r²SCAN run on Sr2Be3Sc2B2O11 in I-4m2, No. 119 finished: unit cell volume = 824.8 Å³, number of atoms in the cell = 80, volume per atom = 10.31 Å³
PET-MAD-S 1.6+D3(BJ) (machine-learned potential) run on tetragonal BaO2 finished: unit-cell volume (6 atoms) = 97.77 Å³